compound & symmetry & theory & result \\
\hline
Nb5Ni4Si4 & I4/m, no. 87 & PBE & volume of the conventional unit cell (26 atoms) 367.1 Å³; volume per atom 14.12 Å³ \\
Li2PbGeS4 & I-4 & PBEsol & unit cell volume (Z = 2) 379.9 Å³ \\
SnSbO2I & I4mm & HSE06 & volume of the unit cell (Z = 2) 209.1 Å³ \\
HgZn3S2Se2 & Pmm2 & HSE06 & volume of the unit cell (8 atoms) 183.4 Å³; volume per atom 22.93 Å³ \\
Hf3ZrH8 & I4/mmm, no. 139 & OFR2 & cell volume 206.0 Å³; number of formula units Z 2 \\
Al4Te2SeS & R3m, no. 160 & HSE06+D3 & unit cell volume (hexagonal axes) 658.1 Å³; number of formula units Z 3; volume per atom 27.42 Å³ \\
CuAu-ordered Al0.5Ga0.5As & - & PBEsol & cell volume V 91.19 Å³; number of atoms in the cell 4; volume per atom 22.80 Å³ \\
Na2AgBr3 & I4/mmm, no. 139 & r2SCAN & volume of the conventional unit cell 305.3 Å³; number of formula units Z 2 \\
NbW3S4Se4 & Imm2, no. 44 & GFN1-xTB (tight binding) & volume of the conventional unit cell (Z = 2) 421.9 Å³ \\
ScNiGa2 & Cmcm, no. 63 & r2SCAN & cell volume V 244.6 Å³; number of formula units Z 4 \\
Mg2SnGeAs4 & I-4, no. 82 & PET-MAD-S 1.6 (machine-learned potential) & unit cell volume 420.4 Å³; number of formula units Z 2 \\
Li2PbO3 (lithium metaplumbate) & C2/m, no. 12 & PBE & volume of the conventional unit cell (Z = 4) 270.7 Å³; volume per atom 11.28 Å³ \\